Task: estimate the r2SCAN meta-GGA result for Zn₈TeSe₇ (space group F4̄3m, no. 216).
Answer: E_hull 13 meV atom⁻¹, cohesive energy E_c 2.79 eV per atom, calculated density 5.33 g/cm³ and formation energy per atom including spin-orbit coupling -0.799 eV per atom

In the lab, NaPO3 (P21/c) shows a density of 2.5 g/cm³ (Kurrol's salt, monoclinic, single crystal, pycnometry or flotation).
Q: What does r2SCAN meta-GGA give for Kurrol's salt (sodium metaphosphate) (space group P2₁/c, no. 14)?
A: The E_hull is 10 meV atom⁻¹, the cohesive energy E_c is 4.99 eV per atom and the calculated density is 2.62 g/cm³.